DFT results

PtCu3 in P63/mmc by PBEsol => lowest zone-center optical phonon frequency (negative if imaginary) 71.96 cm^-1, average linear thermal expansion coefficient at 300 K 11.88 ppm/K, CTE perpendicular to c at 300 K 10.86 ppm/K, c-axis coefficient of thermal expansion (CTE) at 300 K 13.92 ppm/K, average Grüneisen parameter at 300 K 2.148, heat capacity at 300 K under constant pressure 97.80 J/(mol K)
monoclinic MnPO$_{4}$ in No. 15 by harmonic phonons (r²SCAN+U, with PBEsol+U's Born charges) => ratio of upper to lower edge of the lowest phonon band gap (r2SCAN+U, 1 if no gap) 1.05, vibrational zero-point energy at the r2SCAN+U level 92.8 meV/atom, phonon entropy at 298 K calculated with r²SCAN+U 87.6 J/(mol K), r2SCAN+U harmonic constant-volume heat capacity at 298 K 96.0 J/(mol K)
tetragonal Fe$_{5}$V$_{4}$Ge in No. 123 by PBEsol+DMFT => coefficient of the T-linear term in the electronic heat capacity 104.6 mJ/(mol K²)
orthorhombic Mo$_{3}$V$_{2}$Ta$_{3}$ in No. 71 by r2SCAN => convex hull distance ΔE$_{hull}$ 51 meV/atom, cohesive energy of the solid 6.40 eV/atom, N(E$_{F}$) 0.79 per eV per atom, band-structure Sommerfeld coefficient γ$_{band}$ 14.88 mJ/(mol K²), crystallographic density D$_{x}$ 12.19 g/cm3, ΔH$_{f}$ (incl. SOC) -0.144 eV/atom
Ti4Ta2In in C2/m by r2SCAN => convex hull distance ΔE$_{hull}$ 52 meV/atom, cohesive energy of the solid 5.36 eV/atom, N(E$_{F}$) 0.94 per eV per atom, band-structure Sommerfeld coefficient γ$_{band}$ 15.54 mJ/(mol K²), crystallographic density D$_{x}$ 8.70 g/cm3, ΔH$_{f}$ (incl. SOC) -0.067 eV/atom
tetragonal AgSc$_{3}$N in No. 127 by r2SCAN => convex hull distance ΔE$_{hull}$ 23 meV/atom, cohesive energy of the solid 4.95 eV/atom, N(E$_{F}$) 0.70 per eV per atom, band-structure Sommerfeld coefficient γ$_{band}$ 8.30 mJ/(mol K²), crystallographic density D$_{x}$ 4.94 g/cm3
tetragonal In$_{4}$GeSb$_{2}$Te in No. 121 by r²SCAN+rVV10 => heat capacity at constant volume (50 K) 92.8 J/(mol K), heat capacity at constant volume (100 K) 152.0 J/(mol K), heat capacity at constant volume (200 K) 184.8 J/(mol K), heat capacity at constant volume (298 K) 192.8 J/(mol K), heat capacity at constant volume (600 K) 197.6 J/(mol K), heat capacity at constant volume (1000 K) 199.2 J/(mol K)
Mg2CdS3 in Fdd2 by r2SCAN => phonon entropy at 50 K 19.8 J/(mol K), phonon entropy at 100 K 55.2 J/(mol K), phonon entropy at 200 K 121.8 J/(mol K), phonon entropy at 298 K 172.8 J/(mol K), phonon entropy at 600 K 270.6 J/(mol K), phonon entropy at 1000 K 345.6 J/(mol K)
orthorhombic Ag$_{3}$Y$_{2}$Si in No. 69 by r2SCAN => convex hull distance ΔE$_{hull}$ 87 meV/atom, cohesive energy of the solid 3.98 eV/atom, N(E$_{F}$) 0.57 per eV per atom, band-structure Sommerfeld coefficient γ$_{band}$ 8.10 mJ/(mol K²), crystallographic density D$_{x}$ 6.86 g/cm3
TaCl4 in C2/m by r²SCAN+rVV10 => phonon entropy at 50 K 21.5 J/(mol K), phonon entropy at 100 K 57.5 J/(mol K), phonon entropy at 200 K 118.5 J/(mol K), phonon entropy at 298 K 162.5 J/(mol K), phonon entropy at 600 K 245.5 J/(mol K), phonon entropy at 1000 K 308.0 J/(mol K) [experimental value: standard entropy = 192.5 J/(mol K) (monoclinic, 298 K)]
La2ZnSi2 in C2/m by r2SCAN => convex hull distance ΔE$_{hull}$ 41 meV/atom, cohesive energy of the solid 4.45 eV/atom, N(E$_{F}$) 0.39 per eV per atom, band-structure Sommerfeld coefficient γ$_{band}$ 4.55 mJ/(mol K²), crystallographic density D$_{x}$ 5.66 g/cm3
NaAl(PO4)F in C2/c by r2SCAN => phonon entropy at 50 K 4.8 J/(mol K), phonon entropy at 100 K 22.4 J/(mol K), phonon entropy at 200 K 70.4 J/(mol K), phonon entropy at 298 K 116.8 J/(mol K), phonon entropy at 600 K 224.8 J/(mol K), phonon entropy at 1000 K 318.4 J/(mol K)